Calculated properties

[r2SCAN+rVV10] SrSnTe2 in R-3m: B0 = 40 GPa
[r2SCAN+U] monoclinic Mn₃La₂Sb₃O₁₄ in C2/m: electron effective mass perpendicular to the ab plane = 1.4 m0, me* along b = 2.1 m0, effective mass of electrons along the crystallographic a axis = 6.3 m0
[HSE06+BSE] trigonal TiZnTeO₆ in P312: electron–hole binding energy of the lowest direct excitonic state = 0.531 eV, lowest optically allowed excitonic transition energy = 3.379 eV, index of refraction at 589 nm (excitons included) = 2.266
[LC-ωPBE] tetragonal B₄CO₄ in I-4, pressurized to 10 GPa: calculated lowest direct band-gap energy E_dir = 13.02 eV
[r²SCAN] rhombohedral V₃CrMg₂S₈ in R-3m: net spin moment = 0.64 Bohr magnetons per atom
[r²SCAN] cubic PbPtLuLi in F-43m: 5d-projected electron count per Lu site in the occupied bands = 2.3, barycentre of the filled part of the Lu 5d band referenced to the Fermi energy = -2.79 eV, 4f-projected electron count per Lu site in the occupied bands = 14, barycentre of the filled part of the Lu 4f band referenced to the Fermi energy = -5.26 eV, 5d-projected electron count per Pt site in the occupied bands = 9.0, barycentre of the filled part of the Pt 5d band referenced to the Fermi energy = -3.74 eV
[r2SCAN+rVV10] hexagonal SrPd₅(0001)/hexagonal SrIn₂P₂(0001): shortest interfacial contact distance = 2.31 Å, interface dipole potential = 0.589 eV
[r2SCAN+rVV10 shifted to the HSE06 gap] CsTlSiS3 in P-1: E_onset (direct absorption, α = 1/μm) = 3.62 eV, calculated absorption onset relative to the band gap = 0.33 eV, E_onset (direct absorption, α = 10/μm) = 3.87 eV, absorption coefficient at 589 nm from direct transitions = 0.00 per μm, limiting efficiency of a 0.5-micrometre-thick solar cell based on the direct absorption spectrum = 0.8 %
[HSE] monoclinic WScN₃ in P2₁/m, point defect Dy(Sc) (remark: 4f levels left out): ε(+/0) − Ev = 0.06 eV, Ec − ε(+/0) = 2.53 eV
[r2SCAN+U+rVV10 shifted to the HSE06 gap] trigonal CrMgKBr₆ in P-31c: n(E ⊥ c) at 589 nm = 1.94, n (E ∥ c, λ = 589 nm) = 1.89
[r²SCAN] cubic CuBaGe in P2₁3: imaginary dielectric function ε2 (interband only) at 3 eV = 11, imaginary dielectric function ε2 (interband only) at 5 eV = 6.0
[HISS] Fe3Al2 in Fdd2, (010) surface, 12.3 Å film (remark: doubtful: the cells may differ in a second way, such as a distortion that only some of them made, so their differences needn't come from the stated change): density of states N(E) averaged over approximately EF ± 0.2 eV = 0.216 states/eV per atom, spin polarization ratio near the Fermi energy = -0.52 %, maximum spin magnetic moment on a single atom = 2.952 μ_B
[r2SCAN+rVV10] tetragonal PbSr₂BaO in P4/mmm: B0 = 45 GPa
[vdW-DF2] orthorhombic AuS₂TaO₇ in Cmcm: median optical transition energy E_med = 6.821 eV
[r2SCAN, of the electrons alone, at long wavelengths] monoclinic Sc₃Ge₂SbTe₈ in C2/m: RI = 4.069, optical anisotropy Δn = 0.379
[GGA-PBEsol] Ni2AuSn in I4/mmm: V/N = 14.2 Å3/atom